We ran r2SCAN on Sr3CaAl2Ru2O12 (space group P42/nnm) and found that its unit cell volume is 450.0 Å³, its number of formula units Z is 2 and its volume per atom is 11.25 Å³.

When C (space group Fd3̄m) is calculated with LCBOP (force field), the unit cell volume (8 atoms) is 45.32 Å³.

When C3 Nb2 Ta2 (space group C2/m) is calculated with PET-MAD-S 1.6 (machine-learned potential), the unit cell volume (14 atoms) is 175.4 Å³.

When δ-Al₃Ni₂ is calculated with PBEsol, the unit cell volume (5 atoms) is 67.44 Å³.

We ran r2SCAN on O6 V5 (space group P3₁12) and found that its unit cell volume is 333.0 Å³, its number of atoms in the cell is 33 and its volume per atom is 10.09 Å³.

When Be1 Bi4 Si2 Zn1 (space group I4̄) is calculated with r2SCAN, the unit cell volume (16 atoms) is 462.4 Å³.

When Na2ZnS2 (space group P21/c) is calculated with PBE, the unit cell volume is 436.2 Å³, the number of formula units Z is 4 and the volume per atom is 21.81 Å³.

We ran r2SCAN on Ba5 Ca1 (space group P6̄2m) and found that its unit cell volume is 368.1 Å³ and its number of atoms in the cell is 6.